Computed values

* Fe3Co2Ni (Cmmm): DFT (PBEsol) (remark: another spin order may be lower) net moment per formula unit 12.04 μB
* szmikite (MnSO4·H2O): r2SCAN+U net moment per formula unit 0.00 μB
* hexagonal ErInO3: hybrid DFT (HSE06) (remark: 4f moments left out) net moment per formula unit 0.00 μB
* RhPt9In2 (P4/mmm): DFT (r2SCAN) net moment per formula unit 2.68 μB
* CaBe2Al2P4 (P-3m1): DFT (r2SCAN) net moment per formula unit 0.00 μB
* orthorhombic TlAsS3 (Immm): r2SCAN+rVV10 net moment per formula unit 0.00 μB
* hexagonal vanadium platinum nitride V2PtN (P6_3/mmc): DFT (r2SCAN) net moment per formula unit 0.00 μB
* hexagonal titanium gold carbide Ti3Au4C2 (P6_3/mmc): DFT (r2SCAN) net moment per formula unit 0.00 μB